Calculated properties

trigonal Cd5ZnSe6 (P31m, trigonal) | PBEsol | unit-cell volume (12 atoms) 326.1 Å³ | volume per atom 27.17 Å³
hexagonal TlU3O9 (P6/mmm, hexagonal) | r2SCAN | unit cell volume 231.8 Å³ | number of atoms in the cell 13
2H-gold | EAM (force field) | unit cell volume (2 atoms) 33.66 Å³
orthorhombic AuGa (Pnma, orthorhombic) | r2SCAN | conventional cell volume (8 atoms) 141.9 Å³ | volume per atom 17.73 Å³
monoclinic Si11C (Pm, monoclinic) | GFN1-xTB (tight binding) | conventional cell volume (Z = 1) 239.8 Å³
3R-molybdenum ditelluride | vdW-DF3-opt2 | cell volume V (hexagonal axes) 227.9 Å³ | number of formula units Z 3 | volume per atom 25.32 Å³
orthorhombic Ti3VC4 (Cmmm, orthorhombic) | PBEsol | conventional cell volume 153.0 Å³ | number of atoms in the cell 16 | volume per atom 9.560 Å³
tetragonal WPd (P4/nmm, tetragonal) | PBEsol | unit cell volume (4 atoms) 60.58 Å³
orthorhombic Ag3Sb (Pmma, orthorhombic) | r2SCAN | cell volume V (8 atoms) 157.3 Å³
orthorhombic ScNb5 (Cmmm, orthorhombic) | PBEsol | unit cell volume (12 atoms) 217.3 Å³
Ga4P2SbAs (I-4) | PBEsol | unit-cell volume 361.7 Å³ | number of formula units Z 2 | volume per atom 22.61 Å³
TiAl (C2/m) | MACE-MPA-0 (machine-learned potential) | cell volume (8 atoms) 129.6 Å³